Computed values

r2SCAN+rVV10 predicts that amorphous Zr₁₇.₇Ta₁₃.₄O₆₈.₉ (remark: a learned potential made the glass) has a vibrational entropy at 300 K of 2.32 k_B per atom and a zero-point energy of 70.3 meV/atom.
r2SCAN, harmonic, at constant volume predicts that YB4 (space group P4/mbm) has a harmonic heat capacity at 298 K by r2SCAN of 71.0 J/(mol K).
PET-OMAD-S (machine-learned potential) gives Nb₃Pd (space group Pm3̄n, No. 223) a mean linear thermal expansion coefficient at 300 K of 7.843 10⁻⁶/K, a mean Grüneisen parameter at 300 K of 1.764, a heat capacity at constant pressure at 300 K of 97.32 J/(mol K) and an entropy at 298.15 K of 147.68 J/(mol K).
PBEsol+DMFT predicts that GaMn₆Si₃Sn₂ (space group Cmmm, No. 65) has an electronic heat capacity coefficient γ of 117.20 mJ/(mol K²).
DFT-r2SCAN gives Fe₈W₃Zr (space group P3m1, No. 156) an energy above hull of 149 meV/atom, a cohesive energy of 5.48 eV/atom, a states at Fermi level of 0.88 per eV per atom, an unenhanced Sommerfeld coefficient of 24.7 mJ/(mol K²), a density of 11.26 g/cm³ and a formation energy with spin-orbit coupling of 0.097 eV/atom.
PBEsol+DMFT gives Cd₂N₄VW (space group P6̄m2, No. 187) an electronic heat capacity coefficient γ of 16.280 mJ/(mol K²).
DFT-r2SCAN predicts that CuAl2 with Fe on 3 of 8 Cu sites (remark: it fails the test of stability) has a volume change on forming from the elements of -0.783 %, a heat of formation of -0.132 eV/atom and an energy above competing phases of 0.072 eV/atom.
DFT-r2SCAN gives Ni₄TlYb (space group F4̄3m, No. 216) an energy above hull of 24 meV/atom, a cohesive energy of 3.96 eV/atom, a states at Fermi level of 0.81 per eV per atom, an unenhanced Sommerfeld coefficient of 11.40 mJ/(mol K²), a density of 11.91 g/cm³ and a formation energy with spin-orbit coupling of -0.205 eV/atom.
PBEsol+DMFT gives P₂ScTi (space group R3̄m, No. 166) an electronic heat capacity coefficient γ of 6.304 mJ/(mol K²).
DFT-r2SCAN gives Mn4Sb3Te (space group P-6m2) an energy above hull of 49 meV/atom, a cohesive energy of 3.13 eV/atom, a states at Fermi level of 0.37 per eV per atom, an unenhanced Sommerfeld coefficient of 6.88 mJ/(mol K²), a density of 6.56 g/cm³ and a formation energy with spin-orbit coupling of -0.277 eV/atom.
DFT-r2SCAN gives Ca₂LaS₃ (space group Immm, No. 71) an energy above hull of 58 meV/atom, a cohesive energy of 5.22 eV/atom, a states at Fermi level of 0.32 per eV per atom, an unenhanced Sommerfeld coefficient of 4.50 mJ/(mol K²) and a density of 3.65 g/cm³.
r2SCAN+rVV10 predicts that BaNiPuSe₃ (space group Cmcm, No. 63) has an energy above hull of 17 meV/atom, a cohesive energy of 4.81 eV/atom, a states at Fermi level of 0.54 per eV per atom, an unenhanced Sommerfeld coefficient of 7.68 mJ/(mol K²), a density of 7.41 g/cm³ and a formation energy with spin-orbit coupling of -1.646 eV/atom.